Computed values

Q: What does DFT (r2SCAN) give for TiWAl2 [#139]?
A: The volume of the unit cell is 123.3 Å³ and the number of formula units Z is 2.

Task: estimate the DFT (r2SCAN) result for cobalt diantimonide [#14].
Answer: volume of the unit cell (24 atoms) 482.9 Å³

Q: What does DFT (r2SCAN) give for Ca3Mg4Si4 [#71]?
A: The volume of the unit cell (22 atoms) is 481.6 Å³ and the volume per atom is 21.89 Å³.

Q: What does r2SCAN+U+rVV10 give for Rb2VBr2Cl4 [I4/mmm]?
A: The volume of the unit cell (18 atoms) is 500.6 Å³.

Q: What does DFT (r2SCAN) give for InGaY2N4 [#111]?
A: The volume of the unit cell is 125.9 Å³, the number of atoms in the cell is 8 and the volume per atom is 15.74 Å³.

Q: What does hybrid DFT (HSE06) give for Sr4Bi3PaO12 [#2]?
A: The volume of the unit cell (Z = 1) is 314.6 Å³ and the volume per atom is 15.73 Å³.

Q: What does PET-OMat-S (machine-learned potential) give for AgInSn2 [#164]?
A: The volume of the unit cell is 109.7 Å³ and the number of formula units Z is 1.

Q: What does SCAN give for SnPb2S3 [#139]?
A: The volume of the unit cell is 308.4 Å³, the number of atoms in the cell is 12 and the volume per atom is 25.70 Å³.

Task: estimate the DFT (r2SCAN) result for RbNdS2 [R-3m].
Answer: volume of the unit cell (hexagonal axes) 351.9 Å³, number of formula units Z 3 and volume per atom 29.32 Å³

Task: estimate the hybrid DFT (HSE06) result for NaCaTlSn [F-43m].
Answer: volume of the unit cell 450.1 Å³ and number of atoms in the cell 16

Q: What does r2SCAN+rVV10 give for NaSi2P3 [#36]?
A: The volume of the unit cell (24 atoms) is 495.8 Å³.

Task: estimate the DFT-PBE result for Hf3ZrO8 [#115].
Answer: volume of the unit cell 136.6 Å³ and number of atoms in the cell 12

Task: estimate the DFT (r2SCAN) result for VCrB2 [Amm2].
Answer: volume of the unit cell (Z = 2) 68.73 Å³ and volume per atom 8.591 Å³

Q: What does DFT (r2SCAN) give for NiCo4 [#139]?
A: The volume of the unit cell (10 atoms) is 107.7 Å³.

Q: What does DFT (r2SCAN) give for Zr5H6S4 [I4/mmm]?
A: The volume of the unit cell is 366.6 Å³ and the number of formula units Z is 2.

Task: estimate the DFT (r2SCAN) result for Sc2CoP [#38].
Answer: volume of the unit cell 133.8 Å³ and number of formula units Z 2